Calculated properties

When In2GaAs3 (space group Imm2) is calculated with DFT-LDA, the unit cell volume (Z = 2) is 308.8 Å³.

When CuAgCdSiS2Te2 (space group C2) is calculated with rev-vdW-DF2, the cell volume V is 407.8 Å³, the number of atoms in the cell is 16 and the volume per atom is 25.49 Å³.

We ran SCAN on PbHfO3 (space group Pbam) and found that its unit-cell volume (Z = 8) is 557.6 Å³.

We ran PBE0 on CsKLi2Sn2S4 (space group Cm) and found that its volume of the unit cell is 584.5 Å³ and its number of formula units Z is 2.